Compound & Space group & Theory & Result \\
\hline
ZrPd12Cu6 & R-3 & DFT-r2SCAN & avg. Bader vol. (Zr) 11.9 Å^3; avg. Bader vol. (Pd) 15.8 Å^3; avg. Bader vol. (Cu) 11.6 Å^3 \\
KAgPuTeSe2 & P21/m & r2SCAN+rVV10 & avg. Bader vol. (K) 21.4 Å^3; avg. Bader vol. (Ag) 20.9 Å^3; avg. Bader vol. (Pu) 20.5 Å^3; avg. Bader vol. (Te) 42.9 Å^3; avg. Bader vol. (Se) 35.2 Å^3 \\